Simulation summary

GW (G₀W₀@r²SCAN) predicts that cristobalite-type BPO<sub>4</sub> has a calculated bandgap of 11.2 eV.

r²SCAN gives SnAg<sub>3</sub>La<sub>4</sub> (I4/mmm) a calculated bandgap of 0.0 eV.

GW (G₀W₀@r²SCAN) predicts that ScY<sub>5</sub>N<sub>6</sub> (C2/m) has a calculated bandgap of 1.1 eV.

PBEsol predicts that AgCu5 (P4/mmm) (+0.75% uniaxial strain along [110]) has a calculated bandgap of 0.0 eV.